HSE06, as a correction to r2SCAN+rVV10 run on Cd3ZnTe4 (I-42m, no. 121), (110) slab finished: surface ionisation energy by HSE06 at the most stable face = 5.69 eV, surface electron affinity by HSE06 = 3.86 eV